DFT results

amorphous SiO2/HfO2 with an oxide layer of 75% Yb and 25% Sr was studied in r2SCAN meta-GGA (remark: a learned potential made the glass), where its change in thickness on adding the layer equals 2.51 Å and its energy per cation with respect to the bulk crystalline oxide equals -0.170 eV.
amorphous SiO2/largely crystalline HfO2 with an oxide layer of 75% Mo and 25% Pa was studied in r2SCAN meta-GGA (remark: a learned potential made the glass), where its change in thickness on adding the layer equals 4.216 Å.